First-principles data

Compound	Space group	System	Functional	Remark	Result
BaSnF6	R-3	interstitial F, in the growth that favours it most	r2SCAN with HSE06 band edges	-	formation energy with Fermi level at valence band top (charge +1) 0.68 eV; formation energy with Fermi level at valence band top (charge 0) 2.38 eV; formation energy with Fermi level at valence band top (charge -1) 5.27 eV
amorphous Hf60Sr33Ti7 oxide	-	-	r2SCAN+rVV10	a learned potential made the glass; this method failed its lab check; its conductivities tend to be low	Allen-Feldman thermal conductivity at 300 K 0.697 W/(m K); thermal diffusivity at 300 K 0.305 mm²/s